At the r2SCAN meta-GGA level, monoclinic La-Co-Ru compound La4Co5Ru (C2, #5) shows a D_calc of 7.73 g/cm^3, an energy relative to competing phases of 73 meV/atom, an E_coh of 4.62 eV per atom and a D(E_F) of 0.75 per eV per atom.